Q: What does r2SCAN meta-GGA give for orthorhombic Pd4Y3Si4 in No. 71?
A: The mean interband ε2 from 800 to 2500 nm is 20.

Q: What does r2SCAN meta-GGA give for tetragonal Ga5IrRu4 in No. 123?
A: The mean interband ε2 from 800 to 2500 nm is 9.8.

Task: estimate the r2SCAN meta-GGA result for orthorhombic V2TiC2 in No. 71.
Answer: mean interband ε2 from 800 to 2500 nm 30

Q: What does r2SCAN meta-GGA give for B2 PtHf in No. 221?
A: The mean interband ε2 from 800 to 2500 nm is 28.